First-principles data

r²SCAN+rVV10 predicts that the Ir-Ni compound Ir₄Ni (R3̄m) (biaxially strained by -3% in the (0001) plane) has a density of states within about 0.2 eV of the Fermi level of 1.067 states/eV per atom, an energy relative to the unstrained cell of 66.60 meV/atom and a mean in-plane stress, positive in tension of -28.30 GPa.